We ran r2SCAN on Sc₆GaP₂S₃ in C2/m and found that its DOS(EF) is 0.27 per eV per atom.
When Ni₅Al₃ in Pbam is calculated with r2SCAN, the DOS(EF) is 0.51 per eV per atom.
When Ba₃PdTe₂O₉ in P3̄m1 is calculated with r2SCAN, the DOS(EF) is 0.030 per eV per atom.
We ran r2SCAN on HfTiNb in C2/m and found that its DOS(EF) is 1.05 per eV per atom.